First-principles data

[PBEsol] TiSiO4 (titanium orthosilicate) in I-4, (001) in-plane biaxial strain of +2%: strain normal to the (001) plane = -3.043 %
[r²SCAN+rVV10] UAs2O6 in C2/m: layer electron affinity = 4.75 eV, layer thickness between outermost nuclei = 3.31 Å, layer spacing in the crystal = 4.77 Å, shortest contact between layers = 2.82 Å
[r2SCAN] WO5Te in Cc (remark: signs depend on the cell's orientation): piezoelectric stress coefficient (e31) = 1.32 C/m², piezoelectric stress coefficient (e32) = 0.00 C/m², piezoelectric stress coefficient (e33) = 2.91 C/m², piezoelectric stress coefficient (e35) = 0.26 C/m²
[derived from HSE06, and from the study of self-trapping (r²SCAN, with the carrier's self-interaction removed), with any spin-orbit correction] Mg2Nb2O7 in C2/m: calculated band gap, with any spin-orbit shift, less the depth of the self-trapped electron's level = 2.98 eV
[r2SCAN] Hf2PTe in P63/mmc: interband ε2 (0.5 eV) = 10, interband ε2 (0.75 eV) = 24, interband ε2 (1 eV) = 29, interband ε2 (1.25 eV) = 31, interband ε2 (1.5 eV) = 20, interband ε2 (2 eV) = 10
[r2SCAN] Ni2Fe3 in Immm: magnetisation = 2.06 T, spin polarisation at Fermi level = -58 %; vs experiment: Fe0.6Ni0.4 (alloy, L1_0, P4/mmm): saturation magnetisation 1.847 T (film, partially ordered, alternate monolayer deposition)
[PET-OMat-S (machine-learned potential)] Mg3YLu2Rh2Au in Amm2: shear modulus (Hill average) = 26.57 GPa, Young's modulus (Hill average) = 71.58 GPa, Poisson's ratio (Hill average) = 0.347, longitudinal speed of sound in a polycrystal = 3.744 km/s, transverse speed of sound in a polycrystal = 1.813 km/s, elastic Debye temperature = 220.3 K
[r²SCAN+U] K4Cu3H2As4O16 in P21/c: mean Bader basin volume (K) = 19.6 Å³, mean Bader basin volume (Cu) = 11.1 Å³, mean Bader basin volume (H) = 1.3 Å³, mean Bader basin volume (As) = 7.7 Å³, mean Bader basin volume (O) = 15.8 Å³